{"compound": "rhombohedral Au₆GeZn₈", "space_group": "R3̄", "method": "r2SCAN", "width of the energy range where the principal components of Re ε differ in sign [eV]": 0.00, "interband ε_2 averaged over 800–2500 nm": 49}
{"compound": "SrCaPt2", "space_group": "P-6m2", "method": "r2SCAN", "shortest Pt–Pt bond length [Å]": 2.67, "nearest-neighbour Ca–Pt distance [Å]": 3.02, "nearest-neighbour Sr–Pt distance [Å]": 3.04}
{"compound": "orthorhombic Cu₄La₃", "space_group": "Cmcm", "method": "r2SCAN", "PDOS(E_F) of lanthanum 5d orbitals per eV per atom of La": 1.19, "PDOS(E_F) of lanthanum 4f orbitals per eV per atom of La": 0.14, "PDOS(E_F) of copper 3d orbitals per eV per atom of Cu": 0.10}
{"compound": "Ag₃Sn(100) on a NdCd(110) substrate", "method": "r2SCAN+rVV10", "work of separation [J/m²]": 1.99, "shortest nearest-neighbour distance across the interface [Å]": 2.87, "work function difference (film minus the substrate) [eV]": 0.997}
{"compound": "tetragonal AgFSrTe", "space_group": "P4/nmm", "method": "SOGGA", "volume [Å^3/atom]": 21.6}
{"compound": "LiO(0001) on a Li₂O(111) substrate", "method": "r2SCAN+rVV10", "work of separation [J/m²]": 1.11, "shortest nearest-neighbour distance across the interface [Å]": 1.85, "interface dipole barrier [eV]": -0.67}
{"compound": "rhombohedral Fe₉La₂Y", "space_group": "R3̄m", "method": "r2SCAN", "electron occupation of the 3d subshell per iron atom": 6.7, "centre of gravity of the occupied Fe 3d states with respect to the Fermi energy [eV]": -2.53}
{"compound": "InP(100) on a BaTe₃(001) substrate", "method": "r2SCAN+rVV10 with HSE06 band edges", "VBO (film − the substrate) [eV]": 0.06, "CBO (film − the substrate) [eV]": 0.06}